r²SCAN predicts that La2Cu2SnGe (space group P-6m2) has an electrons per atom (filled shells, Sn 5s) of 1.4, a band centre from the Fermi level (filled shells, Sn 5s) of -7.63 eV, an electrons per atom (filled shells, Sn 5p) of 3.3, a band centre from the Fermi level (filled shells, Sn 5p) of -2.11 eV, an electrons per atom (filled shells, Ge 4s) of 1.4 and a band centre from the Fermi level (filled shells, Ge 4s) of -8.59 eV.
r²SCAN predicts that GdTa3O9 (space group P-1) has an electrons per atom (filled shells, O 2p) of 4.9 and a band centre from the valence band top (filled shells, O 2p) of -2.32 eV.